compound, space group, case, functional, remark, result
AlB2-type magnesium diboride, No. 191, positive charge carriers (holes), r2SCAN + SOC, "The undoped crystal's own electrons and holes change the coefficient by 10 μV/K or more up to 10²¹ per cm³ at 300 K, up to 10²¹ at 600 K and up to 10²¹ at 900 K, and the second set's often at heavier doping and lower temperature too. Those values hang on the overlap, and on giving electrons and holes the same relaxation time. r2SCAN can close a real gap. HSE06 gives these bands no gap", highest power factor normalised by the relaxation time at room temperature 0.77 ×10¹⁰ W/(m K² s); highest power factor normalised by the relaxation time at 600 K 2.9 ×10¹⁰ W/(m K² s); highest power factor normalised by the relaxation time at 900 K 6.4 ×10¹⁰ W/(m K² s)
cubic potassium cadmium trifluoride, -, electron carriers, HSE06 + SOC, -, highest power factor normalised by the relaxation time at room temperature 2.9 ×10¹⁰ W/(m K² s); highest power factor normalised by the relaxation time at 600 K 8.1 ×10¹⁰ W/(m K² s); highest power factor normalised by the relaxation time at 900 K 15 ×10¹⁰ W/(m K² s)
rhombohedral CdAlSbSe, No. 160, electron carriers, HSE06 + SOC, -, highest power factor normalised by the relaxation time at room temperature 1.5 ×10¹⁰ W/(m K² s); highest power factor normalised by the relaxation time at 600 K 4.0 ×10¹⁰ W/(m K² s); highest power factor normalised by the relaxation time at 900 K 7.3 ×10¹⁰ W/(m K² s)
monoclinic ordered CaHf0.5Zr0.5O3, No. 14, electron carriers, HSE06 + SOC, -, maximum power factor divided by relaxation time at room temperature with a Seebeck coefficient magnitude of at least 100 μV/K 6.1 ×10¹⁰ W/(m K² s)